Computed values

La2GaGe2 (space group C2/m); r2SCAN; unit cell volume (Z = 4) 506.2 Å³
orthorhombic TaV (space group #65); PET-OMAD-S (machine-learned potential); unit cell volume 61.80 Å³; number of formula units Z 2; volume per atom 15.45 Å³
trigonal InLuMg2Y2 (space group #164); PBEsol; unit cell volume 152.3 Å³; number of atoms in the cell 6
trigonal CaI6Pb2 (space group #162); r2SCAN+rVV10; unit cell volume (9 atoms) 376.0 Å³
trigonal LuPt2Te6 (space group #164); r2SCAN; unit cell volume 250.3 Å³; number of formula units Z 1; volume per atom 27.81 Å³
rhombohedral Ag2BrCl (space group #166); LDA; unit cell volume (hexagonal axes) 245.5 Å³; number of formula units Z 3
Sr2PtZnAs2 (space group Pmmn); PBE; unit cell volume (Z = 2) 291.6 Å³
monoclinic ordered YAgSe0.75S0.25Te (space group #6); PBEsol; unit cell volume 411.8 Å³; number of atoms in the cell 16
monoclinic Al2S3 (dialuminum trisulfide) (space group #8); HSE06; unit cell volume 220.1 Å³; number of formula units Z 2
rhombohedral AgGaOSe (space group #160); LDA; unit cell volume (hexagonal axes) 177.2 Å³; number of atoms in the cell 12
orthorhombic Mn4O9Sr (space group #59); PBE+U; unit cell volume (28 atoms) 326.2 Å³; volume per atom 11.65 Å³
trigonal Mg2N2Sr (space group #164); PET-OMat-S (machine-learned potential); unit cell volume (5 atoms) 73.62 Å³
tetragonal AlAs2Ga2P (space group #119); PET-OMat-S (machine-learned potential); unit cell volume (Z = 2) 272.4 Å³
A15 GaNb3; r2SCAN; unit cell volume 137.4 Å³; number of atoms in the cell 8
monoclinic Ca4I5P (space group #12); r2SCAN; unit cell volume 723.6 Å³; number of formula units Z 2; volume per atom 36.18 Å³
hexagonal GeLaSi (space group #191); MACE-MPA-0 (machine-learned potential); unit cell volume (6 atoms) 137.9 Å³; volume per atom 22.98 Å³
monoclinic ReS3SeW (space group #8); r2SCAN+D3(BJ); unit cell volume (12 atoms) 222.0 Å³
hexagonal AsNaSi (space group #186); r2SCAN; unit cell volume 134.9 Å³; number of formula units Z 2
AgI (space group Fm-3m); r2SCAN+rVV10; unit cell volume (Z = 4) 223.7 Å³
MoPd3 (space group P63/mmc); HSE12s; unit cell volume 117.0 Å³; number of atoms in the cell 8
orthorhombic ZnV2O6 (zinc metavanadate) (space group #60); r2SCAN+U; unit cell volume 361.1 Å³; number of formula units Z 4
rhombohedral Cu2Li2Pd (space group #166); r2SCAN+D3(BJ); unit cell volume (hexagonal axes) 178.9 Å³; number of atoms in the cell 15
trigonal Co2In3 (space group #164); rMS-RPBEl (remark: doubtful); unit cell volume 89.67 Å³; number of formula units Z 1; volume per atom 17.93 Å³
hexagonal AgAl (space group #187); EAM (force field) (remark: doubtful: it relaxed to a cell whose proportions differ from the given one's by over 8%); unit cell volume (Z = 1) 33.70 Å³; volume per atom 16.85 Å³
monoclinic CaLiMgN3Si (space group #12); r2SCAN; unit cell volume 323.7 Å³; number of formula units Z 4; volume per atom 11.56 Å³
tetragonal Al4CoPtRu2 (space group #123); PBEsol; unit cell volume (Z = 1) 103.9 Å³
orthorhombic NbO4Ti (space group #65); PBE; unit cell volume 137.0 Å³; number of atoms in the cell 12
monoclinic CoGeNa2O4 (space group #7); PBE; unit cell volume (16 atoms) 221.3 Å³
cubic Ir2Te4Zn (space group #227); r2SCAN; unit cell volume (56 atoms) 1423 Å³
orthorhombic Fe2KSb2 (space group #65); r2SCAN; unit cell volume 520.0 Å³; number of formula units Z 4; volume per atom 26.00 Å³
B1 gadolinium(III) nitride; LDA; unit cell volume 116.3 Å³; number of atoms in the cell 8
orthorhombic CrF6Na (space group #62); r2SCAN+U; unit cell volume (32 atoms) 417.9 Å³; volume per atom 13.06 Å³